| compound | space group | functional | result |
|---|---|---|---|
| tetragonal MgCr₃Pd₁₂ | P4/mmm | r2SCAN | energy above the hull (EAH) 0.0 meV per atom; cohesive energy per atom 4.07 eV atom⁻¹; density of states at the Fermi level 1.21 per eV per atom; γ_bare 45.8 mJ/(mol K²); mass density 10.18 g/cc |
| hexagonal Hf₇Ni₃ | P6₃mc | r2SCAN | energy above the hull (EAH) 18 meV per atom; cohesive energy per atom 6.13 eV atom⁻¹; density of states at the Fermi level 0.97 per eV per atom; γ_bare 22.8 mJ/(mol K²); mass density 12.52 g/cc; formation energy with SOC -0.290 eV atom⁻¹ |
| tetragonal CuZn₂MnSe₄ | I4̄2m | r2SCAN | energy above the hull (EAH) 39 meV per atom; cohesive energy per atom 3.20 eV atom⁻¹; density of states at the Fermi level 0.34 per eV per atom; γ_bare 6.48 mJ/(mol K²); mass density 5.21 g/cc |
| orthorhombic ScZn₂In | Ama2 | r2SCAN | energy above the hull (EAH) 83 meV per atom; cohesive energy per atom 2.64 eV atom⁻¹; density of states at the Fermi level 0.36 per eV per atom; γ_bare 3.40 mJ/(mol K²); mass density 6.54 g/cc |
| cubic TiTa₃C₄ | Pm3̄m | r2SCAN | energy above the hull (EAH) 1 meV per atom; cohesive energy per atom 8.19 eV atom⁻¹; density of states at the Fermi level 0.29 per eV per atom; γ_bare 5.36 mJ/(mol K²); mass density 12.17 g/cc; formation energy with SOC -0.806 eV atom⁻¹ |
| hexagonal YHf₂Cu₆ | P6/mmm | r2SCAN | energy above the hull (EAH) 82 meV per atom; cohesive energy per atom 4.59 eV atom⁻¹; density of states at the Fermi level 0.59 per eV per atom; γ_bare 12.60 mJ/(mol K²); mass density 9.72 g/cc; formation energy with SOC -0.121 eV atom⁻¹ |
| Ba2IrAu3Sn4 | P-4m2 | r2SCAN | energy above the hull (EAH) 56 meV per atom; cohesive energy per atom 4.01 eV atom⁻¹; density of states at the Fermi level 0.54 per eV per atom; γ_bare 12.7 mJ/(mol K²); mass density 9.95 g/cc; formation energy with SOC -0.566 eV atom⁻¹ |
| monoclinic Ag₅Zn₂ | C2/c | r2SCAN | energy above the hull (EAH) 18 meV per atom; cohesive energy per atom 2.48 eV atom⁻¹; density of states at the Fermi level 0.24 per eV per atom; γ_bare 3.99 mJ/(mol K²); mass density 9.73 g/cc |
| Ag4Au5In | P4/mmm | r2SCAN | energy above the hull (EAH) 46 meV per atom; cohesive energy per atom 3.17 eV atom⁻¹; density of states at the Fermi level 0.32 per eV per atom; γ_bare 7.4 mJ/(mol K²); mass density 14.07 g/cc; formation energy with SOC -0.068 eV atom⁻¹ |
| tetragonal Ni₉InSi₂ | P4/mmm | r2SCAN | energy above the hull (EAH) 34 meV per atom; cohesive energy per atom 4.76 eV atom⁻¹; density of states at the Fermi level 0.64 per eV per atom; γ_bare 18.0 mJ/(mol K²); mass density 8.69 g/cc |
| orthorhombic CaMgNi₁₀ | Pmmm | r2SCAN | energy above the hull (EAH) 58 meV per atom; cohesive energy per atom 4.22 eV atom⁻¹; density of states at the Fermi level 0.89 per eV per atom; γ_bare 25.2 mJ/(mol K²); mass density 6.98 g/cc |
| tetragonal Cu₂ZnInSe₄ | I4̄2m | r2SCAN | energy above the hull (EAH) 17 meV per atom; cohesive energy per atom 3.25 eV atom⁻¹; density of states at the Fermi level 0.53 per eV per atom; γ_bare 10.08 mJ/(mol K²); mass density 5.63 g/cc |